Simulation summary

formula	symmetry	system	functional	remark	result
Ru4CrTi5	P4/mmm, no. 123	-	r2SCAN	-	unscreened Drude plasma frequency ħω_p 4.13 eV; minimum unscreened ħω_p over polarizations 3.33 eV; lowest volume plasmon energy Ep 10.71 eV; solar absorptivity of the opaque material 44 %; daylight transmittance of a 10 nm film 11 %; spectral width of the hyperbolic regime 0.00 eV
CuPtTi2	P21/m, no. 11	-	r2SCAN	-	nearest-neighbour Ti–Cu distance 2.65 Å; nearest-neighbour Ti–Pt distance 2.66 Å
Au4Ta	I4/mmm, no. 139	(110) surface, slab thickness = 8.2 Å	r2SCAN	-	mean nearest-neighbor separation 2.830 Å; geometric slab thickness excluding atomic radii 6.363 Å; minimum atomic pair distance r_min 2.772 Å
barium hexafluorohafnate (BaHfF6)	Cmme, no. 67	-	r2SCAN	-	K0 68 GPa
sphalerite (zinc monosulfide)	-	T/K = 600	r2SCAN	-	median mean free path of heat-carrying phonons 120 nm; median vg (heat carriers) 2.7 km s⁻¹; τ_median of heat-conducting phonons 39 ps
1:2 ordered perovskite barium magnesium niobium oxide	-	H in an interstitial position	r2SCAN with HSE06 band edges	further charges may be stable	300 K emission peak width (FWHM) for capture of a VBM hole by the 0 charge state 0.64 eV
BaCaMgAu2	I-4m2	-	r2SCAN	-	lightness in the CIE L*a*b* color space 86; a* -2; colour coordinate b* 0.00; CIELAB chroma C* 2
ordered Hf0.75Ti0.25O2	P-1, no. 2	Nb on the Ti site	HSE06	further charges may be stable	trap level Et − Ev (+/0) 3.60 eV; trap depth Ec − Et (+/0) 1.07 eV
Sr2IrTaO6	C2/m	electrons	HSE06 + spin-orbit coupling	-	600 K Seebeck coefficient when doped to 1e+18 carriers per cubic centimeter -670 uV/K; 600 K Seebeck coefficient when doped to 1e+19 carriers per cubic centimeter -472 uV/K; 600 K Seebeck coefficient when doped to 1e+20 carriers per cubic centimeter -276 uV/K; 600 K Seebeck coefficient when doped to 1e+21 carriers per cubic centimeter -100 uV/K
AuRhV	Cmcm, no. 63	-	r2SCAN	-	3d-projected local density of states at the Fermi level per eV per vanadium atom 0.94; 4d-projected local density of states at the Fermi level per eV per rhodium atom 0.46; 5d-projected local density of states at the Fermi level per eV per gold atom 0.093
BaBiO5As	P-1, no. 2	-	r2SCAN	-	vibrational free energy F_vib at T = 50 K 60 meV atom⁻¹; vibrational free energy F_vib at T = 100 K 56 meV atom⁻¹; vibrational free energy F_vib at T = 200 K 42 meV atom⁻¹; vibrational free energy F_vib at T = 298 K 20 meV atom⁻¹; vibrational free energy F_vib at T = 600 K -86 meV atom⁻¹; vibrational free energy F_vib at T = 1000 K -282 meV atom⁻¹
B2 HgLu	-	-	r2SCAN	-	room-temperature resistivity 20.0 μΩ·cm
Cr2MnFe	Pmmm	-	r2SCAN	-	lightness in the CIE L*a*b* color space 78; a* 0.00; colour coordinate b* -3; CIELAB chroma C* 3
LaLi3N2	I-42d, no. 122	-	HSE06	-	theoretical smallest direct gap 2.78 eV
half-Heusler BiCoZr	-	vacancy on the Bi sublattice, in the growth regime where the defect forms most readily	r2SCAN with HSE06 band edges	-	formation energy (charge +1, Fermi level at VBM) 3.91 eV
NiCo3Zr4	Pmm2, no. 25	-	r2SCAN	-	local magnetic moment on Ni -0.04 Bohr magnetons
RaPdTeO6	P312	-	HSE06	-	theoretical band gap Eg 3.28 eV
ZnNaP	P4/nmm, no. 129	Fe on the Zn site, in the growth regime where the defect forms most readily	r2SCAN with HSE06 band edges	-	formation energy (charge +2, Fermi level at VBM) 0.88 eV; formation energy (charge +1, Fermi level at VBM) 0.13 eV; formation energy (charge 0, Fermi level at VBM) 0.64 eV; formation energy (charge -1, Fermi level at VBM) 1.86 eV; formation energy (charge -2, Fermi level at VBM) 4.09 eV
G-type lanthanum pyrosilicate	-	T/K = 600	r2SCAN	-	phonon thermal conductivity (κph) 1.1 W/m-K; lattice contribution to thermal conductivity in the isotopically pure limit 1.1 W/m-K; phonon thermal conductivity κph in grains of size 100 nm 1.0 W/m-K; thermal diffusivity of the lattice 0.43 mm²/s; CV/V 2.57 MJ/(m³ K); heat-capacity-weighted anharmonic phonon linewidth as a percentage of frequency 6.3
Be2GeSiN4	I-4	-	r2SCAN	-	nearest-neighbour Si–N distance 1.75 Å; nearest-neighbour Be–N distance 1.76 Å; nearest-neighbour Ge–N distance 1.85 Å
Y8CAs3S3	R-3m, no. 166	-	r2SCAN	-	Vzz(C) -0.21 ×10²¹ V/m²; carbon electric field gradient (EFG) asymmetry parameter 0.00; Vzz(As) -2.29 ×10²¹ V/m²; arsenic electric field gradient (EFG) asymmetry parameter 0.24; As NQCC (absolute value) 17.2 MHz; highest zero-field quadrupole resonance frequency of the As nuclei 8.69 MHz
ordered Cs2RbSb0.5As0.5	P-6m2, no. 187	-	r2SCAN+rVV10	-	average Bader volume of Cs 44.5 Å³; average Bader volume of Rb 34.3 Å³; average Bader volume of Sb 69.5 Å³; average Bader volume of As 62.0 Å³
C4H3BrO4	P-1, no. 2	-	r2SCAN+rVV10	-	formation energy from the elements -0.66 eV atom⁻¹
Hg7S5Se2	R3m, no. 160	-	Stillinger-Weber (force field)	-	K0 63 GPa
TiW (100) [bcc (100)]/NiSb2 (101) stack	-	-	r2SCAN+rVV10	-	separation work 2.93 J/m2; shortest interatomic distance across the interface 2.67 Å; contact potential difference Φ(film) − Φ(substrate) -0.92 eV
Ca3Ge2P4	P21/c, no. 14	Se on the P site, Wyckoff 4e, x = 0.0, y = 0.56, z = 0.75	r2SCAN with HSE06 band edges	-	number of unpaired electrons (q = +1) 0.00; number of unpaired electrons (q = 0) 1; number of unpaired electrons (q = -1) 0.00
Ag8BaS5	P21/m, no. 11	-	r2SCAN	-	stiffness matrix element C44 12.7 GPa; stiffness matrix element C55 15.2 GPa; stiffness matrix element C66 17.9 GPa; stiffness matrix element C15 0.4 GPa; stiffness matrix element C25 -0.9 GPa; stiffness matrix element C35 1.9 GPa
V2RbSbO8	C2/m, no. 12	121Sb Mössbauer spectroscopy	r2SCAN	-	antimony isomer shift referenced to InSb 8.92 mm/s; Sb Mössbauer quadrupole coupling constant e²qQ 0.87 mm/s; Vzz(Sb) -1.99 ×10²¹ V/m²; antimony electric field gradient (EFG) asymmetry parameter 0.73
CaPtGeO6	P-31c	-	r2SCAN	-	phonon band center 376 cm^-1; Debye temperature from the mean phonon frequency 722 K; max. phononic bandgap width 98 cm^-1; zero-point vibrational energy 70.0 meV atom⁻¹; mass-specific isochoric heat capacity at 298 K 0.414 J/g·K
a-Co-Hf (15 at.% Hf, balance Co)	-	-	r2SCAN	a learned potential made the glass	density ρ 10.3 g/cm^3
AuCuSe3S	P21/m, no. 11	-	r2SCAN	-	nearest-neighbour Cu–S distance 2.27 Å; nearest-neighbour Se–S distance 2.28 Å; nearest-neighbour Cu–Se distance 2.44 Å; nearest-neighbour Au–Se distance 2.49 Å
FeN2Se2	C2/m	-	r2SCAN+rVV10	-	unscreened Drude plasma frequency ħω_p 1.86 eV; minimum unscreened ħω_p over polarizations 0.03 eV; lowest volume plasmon energy Ep 16.68 eV; solar absorptivity of the opaque material 65 %; daylight transmittance of a 10 nm film 55 %; spectral width of the hyperbolic regime 0.27 eV